DFT results

According to r2SCAN, Sc₆TeO₁₂ [R3̄] has a vibrational entropy at 50 K of 10 J/(mol K), a vibrational entropy at 100 K of 55 J/(mol K), a vibrational entropy at 200 K of 184 J/(mol K), a vibrational entropy at 298 K of 308 J/(mol K), a vibrational entropy at 600 K of 589 J/(mol K) and a vibrational entropy at 1000 K of 819 J/(mol K).
At the r2SCAN+rVV10 level, amorphous Si66Al34 oxynitride with 65% N (remark: a learned potential made the glass) shows a vibrational entropy S_vib at room temperature of 1.36 k_B per atom and a phonon zero-point energy of 105 meV/atom.
At the r2SCAN level, Pd3Pt2Ga2 [C2/m] shows an energy above the hull (EAH) of 47 meV/atom, a cohesive energy per atom of 4.70 eV per atom, a total DOS at the Fermi energy of 0.45 per eV per atom, a band value of the electronic specific heat coefficient of 7.49 mJ/(mol K²), a density of 13.54 g/cm3 and a DFT+SOC formation energy of -0.492 eV per atom.
According to r2SCAN, Sr₂PdAg₃ [Pmm2] has an energy above the hull (EAH) of 33 meV/atom, a cohesive energy per atom of 3.06 eV per atom, a total DOS at the Fermi energy of 0.36 per eV per atom, a band value of the electronic specific heat coefficient of 5.10 mJ/(mol K²) and a density of 6.49 g/cm3.